First-principles data

formula & space group & system & functional & surface energy [J/m²] \\
\hline
La$_3$YTe$_6$ & R3 & (0001) face & r2SCAN+rVV10 & 0.34 \\
Zr$_4$GeSi & P4/mcc & (1 0 0) face, outermost layer half a plane of Ge, subsurface Zr & DFT-r2SCAN & 2.29 \\